Calculated properties

When Ca3ZnO4 (No. 221) is calculated with AM05 (remark: doubtful: the cell and its end members may not have kept one structure), the E_mix (ref. CaO and ZnO, both Fm-3m) is 70.75 meV/atom.